Hf3WAl8 in R3m | DFT-r2SCAN | permittivity at 633 nm (ε1) 6.3 | permittivity at 633 nm (ε2) 25
MnFe2SnN in P4/mmm | DFT-r2SCAN | permittivity at 633 nm (ε1) 2.6 | permittivity at 633 nm (ε2) 22
Ti2CuAl3 in R-3m | DFT-r2SCAN | permittivity at 633 nm (ε1) -0.41 | permittivity at 633 nm (ε2) 20
Zn3Sb2 in P-421m | DFT-r2SCAN | permittivity at 633 nm (ε1) 22 | permittivity at 633 nm (ε2) 17
Sr3InN in Pm-3m | r²SCAN+rVV10 | permittivity at 633 nm (ε1) 3.3 | permittivity at 633 nm (ε2) 5.8
La6SiSb2Se3 in C2/m | r²SCAN+rVV10 | permittivity at 633 nm (ε1) 7.2 | permittivity at 633 nm (ε2) 6.0
NdMg2Ag in Fm-3m | DFT-r2SCAN | permittivity at 633 nm (ε1) 3.2 | permittivity at 633 nm (ε2) 13
La2ScRhPd2Sn3 in Amm2 | DFT-r2SCAN | permittivity at 633 nm (ε1) 7.4 | permittivity at 633 nm (ε2) 20
Ca3Pt7Zn2 in R-3m | DFT-r2SCAN | permittivity at 633 nm (ε1) -5.8 | permittivity at 633 nm (ε2) 22
Zr2Zn16Al in R3m | DFT-r2SCAN | permittivity at 633 nm (ε1) 6.6 | permittivity at 633 nm (ε2) 29
Pt5Ge2 in C2/c | DFT-r2SCAN | permittivity at 633 nm (ε1) -3.4 | permittivity at 633 nm (ε2) 24
YRh2Au in P4/mmm | DFT-r2SCAN | permittivity at 633 nm (ε1) 3.1 | permittivity at 633 nm (ε2) 18
CaCu2Zn2 in I4/mmm | DFT-r2SCAN | permittivity at 633 nm (ε1) -20 | permittivity at 633 nm (ε2) 9.1
LaAg4Au in F-43m | DFT-r2SCAN | permittivity at 633 nm (ε1) -7.2 | permittivity at 633 nm (ε2) 15
ScFe3C in Pm-3m | DFT-r2SCAN | permittivity at 633 nm (ε1) 6.0 | permittivity at 633 nm (ε2) 15
Cs2Rb4Au2O in I4/mmm | DFT-r2SCAN | permittivity at 633 nm (ε1) 0.88 | permittivity at 633 nm (ε2) 0.24
ScZr2Sn in P4/mmm | DFT-r2SCAN | permittivity at 633 nm (ε1) -3.5 | permittivity at 633 nm (ε2) 14
V2PtC in R-3m | DFT-r2SCAN | permittivity at 633 nm (ε1) -7.8 | permittivity at 633 nm (ε2) 30
YZnTe2 in Amm2 | r²SCAN+rVV10 | permittivity at 633 nm (ε1) 11 | permittivity at 633 nm (ε2) 6.7
YMgAl in P63/mmc | DFT-r2SCAN | permittivity at 633 nm (ε1) 2.1 | permittivity at 633 nm (ε2) 27
Ba3Tl4Sb4 in Immm | r²SCAN+rVV10 | permittivity at 633 nm (ε1) 8.0 | permittivity at 633 nm (ε2) 23
Ni4Zn8In in I4/mmm | DFT-r2SCAN | permittivity at 633 nm (ε1) -1.9 | permittivity at 633 nm (ε2) 16
Zr6RuIr5 in P2/m | DFT-r2SCAN | permittivity at 633 nm (ε1) -1.5 | permittivity at 633 nm (ε2) 24
FeNi5Cu2 in I4/mmm | DFT-r2SCAN | permittivity at 633 nm (ε1) -16 | permittivity at 633 nm (ε2) 26
CsTl2Br4 in Cmcm | r²SCAN+rVV10 | permittivity at 633 nm (ε1) 3.7 | permittivity at 633 nm (ε2) 2.5
TaCoCuAl in F-43m | DFT-r2SCAN | permittivity at 633 nm (ε1) 8.4 | permittivity at 633 nm (ε2) 28
Y3Cu2B2N3 in I4/mmm | DFT-r2SCAN | permittivity at 633 nm (ε1) 2.0 | permittivity at 633 nm (ε2) 3.6
Mg2CuGa in Cmcm | DFT-r2SCAN | permittivity at 633 nm (ε1) -11 | permittivity at 633 nm (ε2) 22
ZrFeCoSi2 in I-4m2 | DFT-r2SCAN | permittivity at 633 nm (ε1) 1.8 | permittivity at 633 nm (ε2) 15
Sr5Ir2Zn5 in C2/m | DFT-r2SCAN | permittivity at 633 nm (ε1) -2.4 | permittivity at 633 nm (ε2) 12
BaRh3P2 in C2/m | DFT-r2SCAN | permittivity at 633 nm (ε1) -0.94 | permittivity at 633 nm (ε2) 18
Hf4InAsN2 in P-6m2 | DFT-r2SCAN | permittivity at 633 nm (ε1) 2.2 | permittivity at 633 nm (ε2) 20